Sr<sub>2</sub>BiAlS<sub>5</sub> in Cmc2<sub>1</sub> by r²SCAN => Bi 6s PDOS per atom integrated over occupied states 2.0, mean energy of the filled bismuth 6s states measured from the valence band edge -9.69 eV, Bi 6p PDOS per atom integrated over occupied states 2.2, Al 3p PDOS per atom integrated over occupied states 1.7, S 3p PDOS per atom integrated over occupied states 5.0, mean energy of the filled sulfur 3p states measured from the valence band edge -2.03 eV
BiNiSe in Pmn2<sub>1</sub> by r²SCAN => Se 4p PDOS per atom integrated over occupied states 4.6, centre of gravity of the occupied Se 4p states with respect to the Fermi energy -3.89 eV
SrCe<sub>3</sub>Ti<sub>4</sub>O<sub>12</sub> in Pm by r2SCAN+U => O 2p PDOS per atom integrated over occupied states 4.9, mean energy of the filled oxygen 2p states measured from the valence band edge -5.30 eV
AgMnBrCl<sub>6</sub> in C2 by r2SCAN+U+rVV10 => Cl 3p PDOS per atom integrated over occupied states 5.4, mean energy of the filled chlorine 3p states measured from the valence band edge -2.54 eV
HfI<sub>2</sub>Br<sub>2</sub> in P2/c by r2SCAN+rVV10 => Hf 5d PDOS per atom integrated over occupied states 2.6, I 5p PDOS per atom integrated over occupied states 5.2, mean energy of the filled iodine 5p states measured from the valence band edge -1.89 eV, Br 4p PDOS per atom integrated over occupied states 5.3, mean energy of the filled bromine 4p states measured from the valence band edge -2.10 eV
V<sub>2</sub>CoGe in P2<sub>1</sub>/m by r²SCAN => Ge 4p PDOS per atom integrated over occupied states 3.3, centre of gravity of the occupied Ge 4p states with respect to the Fermi energy -4.23 eV
SmPtSi in I41md by r²SCAN => Sm 5d PDOS per atom integrated over occupied states 2.0, centre of gravity of the occupied Sm 5d states with respect to the Fermi energy -2.68 eV, Pt 5d PDOS per atom integrated over occupied states 9.0, centre of gravity of the occupied Pt 5d states with respect to the Fermi energy -3.94 eV, Si 3p PDOS per atom integrated over occupied states 3.0, centre of gravity of the occupied Si 3p states with respect to the Fermi energy -3.04 eV
P2S7 in P21/c by r2SCAN+rVV10 => P 3p PDOS per atom integrated over occupied states 2.8, S 3p PDOS per atom integrated over occupied states 4.3, mean energy of the filled sulfur 3p states measured from the valence band edge -2.77 eV
CaLa<sub>2</sub>GeN in P4/mmm by r²SCAN => La 5d PDOS per atom integrated over occupied states 1.9, centre of gravity of the occupied La 5d states with respect to the Fermi energy -2.36 eV, La 4f PDOS per atom integrated over occupied states 0.2, centre of gravity of the occupied La 4f states with respect to the Fermi energy -2.31 eV, Ge 4s PDOS per atom integrated over occupied states 1.5, centre of gravity of the occupied Ge 4s states with respect to the Fermi energy -8.12 eV
ordered Rb<sub>0.5</sub>K<sub>1.5</sub>ZnPb in Pm by r²SCAN => Pb 6s PDOS per atom integrated over occupied states 1.8, mean energy of the filled lead 6s states measured from the valence band edge -8.17 eV, Pb 6p PDOS per atom integrated over occupied states 4.0, mean energy of the filled lead 6p states measured from the valence band edge -1.18 eV
Y6Zn5Sn in Immm by r²SCAN => Sn 5p PDOS per atom integrated over occupied states 3.3, centre of gravity of the occupied Sn 5p states with respect to the Fermi energy -2.37 eV
Ta<sub>6</sub>PtSb in Pm-3 by r²SCAN => Sb 5p PDOS per atom integrated over occupied states 3.4, centre of gravity of the occupied Sb 5p states with respect to the Fermi energy -4.96 eV
K<sub>4</sub>ThPu<sub>3</sub>S<sub>8</sub> in R-3m by r2SCAN+rVV10 => K 3p PDOS per atom integrated over occupied states 6.0, centre of gravity of the occupied K 3p states with respect to the Fermi energy -15.18 eV, Th 6d PDOS per atom integrated over occupied states 2.2, Th 5f PDOS per atom integrated over occupied states 0.6, centre of gravity of the occupied Th 5f states with respect to the Fermi energy -3.47 eV, Pu 6d PDOS per atom integrated over occupied states 1.9
BaPdPtBi<sub>2</sub> in P2<sub>1</sub>/m by r2SCAN+rVV10 => Ba 5p PDOS per atom integrated over occupied states 6.0, centre of gravity of the occupied Ba 5p states with respect to the Fermi energy -13.68 eV, Pd 4d PDOS per atom integrated over occupied states 9.4, centre of gravity of the occupied Pd 4d states with respect to the Fermi energy -2.79 eV, Pt 5d PDOS per atom integrated over occupied states 9.2, centre of gravity of the occupied Pt 5d states with respect to the Fermi energy -3.25 eV
PdSn in P6<sub>3</sub>/mmc by r²SCAN => Pd 4d PDOS per atom integrated over occupied states 9.3, centre of gravity of the occupied Pd 4d states with respect to the Fermi energy -3.56 eV, Sn 5s PDOS per atom integrated over occupied states 1.5, centre of gravity of the occupied Sn 5s states with respect to the Fermi energy -7.37 eV, Sn 5p PDOS per atom integrated over occupied states 2.5, centre of gravity of the occupied Sn 5p states with respect to the Fermi energy -3.15 eV
YNb<sub>6</sub>Sn<sub>6</sub> in Immm by r²SCAN => Y 4d PDOS per atom integrated over occupied states 2.2, centre of gravity of the occupied Y 4d states with respect to the Fermi energy -2.08 eV, Nb 4d PDOS per atom integrated over occupied states 4.3, centre of gravity of the occupied Nb 4d states with respect to the Fermi energy -2.02 eV, Sn 5s PDOS per atom integrated over occupied states 1.3, centre of gravity of the occupied Sn 5s states with respect to the Fermi energy -7.68 eV
Ni<sub>8</sub>In<sub>2</sub>P in P4/mmm by r²SCAN => Ni 3d PDOS per atom integrated over occupied states 8.9, centre of gravity of the occupied Ni 3d states with respect to the Fermi energy -1.72 eV, In 5s PDOS per atom integrated over occupied states 1.3, centre of gravity of the occupied In 5s states with respect to the Fermi energy -6.72 eV, In 5p PDOS per atom integrated over occupied states 2.5, centre of gravity of the occupied In 5p states with respect to the Fermi energy -3.87 eV
TiNbPd14 in P4/mmm by r²SCAN => Ti 3d PDOS per atom integrated over occupied states 2.6, centre of gravity of the occupied Ti 3d states with respect to the Fermi energy -2.62 eV, Nb 4d PDOS per atom integrated over occupied states 3.9, centre of gravity of the occupied Nb 4d states with respect to the Fermi energy -3.30 eV, Pd 4d PDOS per atom integrated over occupied states 9.3, centre of gravity of the occupied Pd 4d states with respect to the Fermi energy -2.78 eV
Cr<sub>4</sub>Ga<sub>2</sub>CN in P-3m1 by r²SCAN => C 2p PDOS per atom integrated over occupied states 3.3, centre of gravity of the occupied C 2p states with respect to the Fermi energy -4.47 eV, N 2p PDOS per atom integrated over occupied states 4.2, centre of gravity of the occupied N 2p states with respect to the Fermi energy -5.80 eV
Cs4Mn3InCl12 in Im-3m by r2SCAN+U+rVV10 => In 5p PDOS per atom integrated over occupied states 1.2, Cl 3p PDOS per atom integrated over occupied states 5.7, mean energy of the filled chlorine 3p states measured from the valence band edge -3.97 eV
Ni<sub>6</sub>AlAs in P4/mmm by r²SCAN => Ni 3d PDOS per atom integrated over occupied states 8.9, centre of gravity of the occupied Ni 3d states with respect to the Fermi energy -2.03 eV, Al 3p PDOS per atom integrated over occupied states 2.4, centre of gravity of the occupied Al 3p states with respect to the Fermi energy -4.39 eV, As 4s PDOS per atom integrated over occupied states 1.7, centre of gravity of the occupied As 4s states with respect to the Fermi energy -12.61 eV
RbSnCl2F in P21/m by r2SCAN+rVV10 => Rb 4p PDOS per atom integrated over occupied states 6.0, mean energy of the filled rubidium 4p states measured from the valence band edge -9.33 eV, Sn 5s PDOS per atom integrated over occupied states 1.8, mean energy of the filled tin 5s states measured from the valence band edge -4.14 eV, Sn 5p PDOS per atom integrated over occupied states 1.1, mean energy of the filled tin 5p states measured from the valence band edge -3.29 eV